Computed values

| Compound | Space group | Theory | Result |
|---|---|---|---|
| Pb2HfRuO6 | P4/mmm | MACE-MPA-0 (machine-learned potential) | unit cell volume 135.9 Å³; number of formula units Z 1 |
| ZnGa4ON4 | Imm2 | DFT-HSE06 | unit-cell volume (Z = 2) 231.2 Å³ |